Simulation summary

Q: What does DFT (r2SCAN) give for interstitial Li in amorphous HfSiO4 (mean over sites, Fermi level at the valence band's top, against bcc Li) (remark: the same calculation in HSE06 failed its lab check; a learned potential made the glass)?
A: The formation energy (charge +1) is -4.69 eV and the formation energy (charge 0) is -0.50 eV.